Computed values

CdRbAs3O6 (Pbcm); the static χ⁽²⁾, static, by perturbation theory; static SHG coefficient d for parallel polarizations in the optimal direction 0.00 pm/V; powder d_eff in the static limit 0.00 pm/V